Q: What does BEEF-vdW give for vacancy-ordered double perovskite rubidium hexabromostannate (space group Fm-3m)?
A: The unit-cell volume (36 atoms) is 1364 Å³.

Task: estimate the r2SCAN result for Sn3SiO8 (space group Immm).
Answer: unit-cell volume 263.2 Å³ and number of formula units Z 2

Task: estimate the MACE-MPA-0 (machine-learned potential) result for CoCuSn$_{2}$ (space group P-3m1).
Answer: unit-cell volume 71.99 Å³ and number of atoms in the cell 4

Task: estimate the r2SCAN+D3(BJ) result for NbPtS2Se2 (space group Cm).
Answer: unit-cell volume 246.7 Å³ and number of atoms in the cell 12